First-principles data

polar orthorhombic zirconia
functional: r2SCAN meta-GGA
unit cell volume: 136.7 Å³
number of atoms in the cell: 12
volume per atom: 11.39 Å³

AgPtZr4 in P4/mmm
functional: DFT (PBEsol)
unit cell volume (6 atoms): 120.4 Å³

Ga3Ru2Ca in P6/mmm
functional: PET-MAD-S 1.6 (machine-learned potential)
unit cell volume (6 atoms): 104.1 Å³

Ru4Ti4C3N in I4mm
functional: DFT (PBEsol)
unit cell volume (Z = 2): 267.8 Å³

AlPtMo6 in Pm-3
functional: EAM (force field)
unit cell volume: 129.8 Å³
number of formula units Z: 1

Ni2ZrP2 in P-3m1
functional: PET-OMat-S (machine-learned potential)
unit cell volume (5 atoms): 72.39 Å³

Al3Ga2IrSc3 in P-62m
functional: DFT (PBEsol)
unit cell volume (9 atoms): 155.5 Å³

orthorhombic lanthanum scandate in Pnma
functional: PET-OMAD-S+D3(BJ) (machine-learned potential)
unit cell volume: 261.1 Å³
number of formula units Z: 4
volume per atom: 13.06 Å³

yttrium disulfide (YS2) in C2/m
functional: DFT (PBEsol)
unit cell volume (12 atoms): 265.6 Å³

Sc5Al2N7 in R-3m
functional: DFT (PBE)
unit cell volume (hexagonal axes): 447.7 Å³
number of atoms in the cell: 42

Pb2Li2KCl8 in P-1
functional: PET-MAD-S 1.6 (machine-learned potential)
unit cell volume (Z = 1): 387.1 Å³
volume per atom: 29.78 Å³

cobalt(II) oxide (CoO) in R3m
functional: rigid-ion Morse (force field)
remark: doubtful
unit cell volume (hexagonal axes, Z = 3): 72.07 Å³

Hf2NbTa2C5 in Imm2
functional: PET-MAD-S 1.6 (machine-learned potential)
unit cell volume (20 atoms): 232.3 Å³

BiSbO4 in I41/a
functional: SG4
unit cell volume: 323.3 Å³
number of atoms in the cell: 24
volume per atom: 13.47 Å³

V in Im-3m
functional: SevenNet-0 (machine-learned potential)
unit cell volume (2 atoms): 26.97 Å³

chalcopyrite AlGaAs2 in I-42d
functional: r2SCANh
unit cell volume: 363.0 Å³
number of formula units Z: 4

NpUK2S6 in P21/c
functional: r2SCAN+rVV10
unit cell volume: 532.4 Å³
number of atoms in the cell: 20

AuPd15Sb4 in P4/mmm
functional: r2SCAN meta-GGA
unit cell volume: 322.6 Å³
number of atoms in the cell: 20
volume per atom: 16.13 Å³

CaMgSiH in Pnma
functional: r2SCAN meta-GGA
unit cell volume (Z = 4): 274.1 Å³
volume per atom: 17.13 Å³

Mo2Ta in P4/mmm
functional: SevenNet-0 (machine-learned potential)
unit cell volume (Z = 2): 100.2 Å³

WUN4 in P4/mmm
functional: r2SCAN+SOC
unit cell volume: 65.28 Å³
number of formula units Z: 1

Ni6Ce3Si2 in Im-3m
functional: r2SCAN meta-GGA
unit cell volume: 674.5 Å³
number of formula units Z: 4

PbFCl-type praseodymium oxychloride in P4/nmm
functional: r2SCAN meta-GGA
unit cell volume: 114.7 Å³
number of atoms in the cell: 6

Cd3CoFeCr7S16 in P63mc
functional: r2SCAN meta-GGA
unit cell volume: 1060 Å³
number of formula units Z: 2
volume per atom: 18.93 Å³

Pt14NiW in P4/mmm
functional: r2SCAN meta-GGA
unit cell volume (16 atoms): 240.8 Å³

SiS2-type beryllium iodide
functional: r2SCAN+D4
unit cell volume: 421.6 Å³
number of formula units Z: 4

Ge4BiSb3Te10 in Pm
functional: DFT (PBE)
unit cell volume (18 atoms): 591.9 Å³
volume per atom: 32.89 Å³

ZrAl2BaO6 in R32
functional: DFT (PBEsol)
unit cell volume (hexagonal axes, 30 atoms): 322.3 Å³

Ni7Sr3N4 in Immm
functional: r2SCAN meta-GGA
unit cell volume: 441.0 Å³
number of formula units Z: 2

hcp zirconium
functional: DFT (PBE)
unit cell volume (2 atoms): 46.77 Å³
volume per atom: 23.39 Å³

Al4CuLi in P4/mmm
functional: r2SCAN meta-GGA
unit cell volume (18 atoms): 275.2 Å³

AlAuNb in P63/mmc
functional: HSE06 hybrid DFT
unit cell volume (Z = 2): 99.70 Å³
volume per atom: 16.62 Å³